[DFT-HSE06] cadmium germanium nitride (CdGeN₂) (space group I4̄2d, No. 122), substitutional C on the N site (CN): transition level above valence band (+3/+2) = 0.18 eV, transition level below conduction band (+3/+2) = 1.84 eV, transition level above valence band (0/-1) = 1.39 eV, transition level below conduction band (0/-1) = 0.63 eV